DFT results

Zr4C2AsS in P-6m2, #187; r²SCAN; electric field gradient (EFG) V_zz at carbon nuclei 0.29 ×10²¹ V/m²; asymmetry parameter η of the C EFG tensor 0.00; electric field gradient (EFG) V_zz at arsenic nuclei -3.44 ×10²¹ V/m²; asymmetry parameter η of the As EFG tensor 0.00; unsigned quadrupole coupling constant (QCC) of As 25.9 MHz; highest-frequency As NQR line 12.9 MHz
W2Ru5AlB2 in P4/mbm; r²SCAN; electric field gradient (EFG) V_zz at boron nuclei -0.25 ×10²¹ V/m²; asymmetry parameter η of the B EFG tensor 0.98; unsigned quadrupole coupling constant (QCC) of B 0.241 MHz; highest-frequency B NQR line 0.138 MHz
RbHg2InBr8 in P-1, #2; r²SCAN+rVV10; electric field gradient (EFG) V_zz at rubidium nuclei -3.78 ×10²¹ V/m²; asymmetry parameter η of the Rb EFG tensor 0.16; unsigned quadrupole coupling constant (QCC) of Rb 12.2 MHz; highest-frequency Rb NQR line 6.13 MHz; electric field gradient (EFG) V_zz at indium nuclei -9.42 ×10²¹ V/m²; asymmetry parameter η of the In EFG tensor 0.06
Ag2VF7 in C2/c, #15; r²SCAN; electric field gradient (EFG) V_zz at silver nuclei -8.19 ×10²¹ V/m²; asymmetry parameter η of the Ag EFG tensor 0.89; electric field gradient (EFG) V_zz at vanadium nuclei 1.14 ×10²¹ V/m²; asymmetry parameter η of the V EFG tensor 0.96; unsigned quadrupole coupling constant (QCC) of V 1.43 MHz; highest-frequency V NQR line 0.276 MHz